Simulation summary

Q: What does r²SCAN give for EuH2 [Fm-3m]?
A: The cell volume V (Z = 4) is 174.4 Å³ and the volume per atom is 14.53 Å³.

Task: estimate the PET-OMAD-S (machine-learned potential) result for Sc3PtRh2Ga3 [P-62m, no. 189].
Answer: cell volume V 148.9 Å³ and number of atoms in the cell 9

Q: What does AM05 give for K2Mn(SO4)2·2H2O [P-1, no. 2]?
A: The cell volume V (38 atoms) is 467.0 Å³.

Task: estimate the GGA-PBEsol result for CaZnAsN [P4/nmm, no. 129].
Answer: cell volume V (8 atoms) 135.2 Å³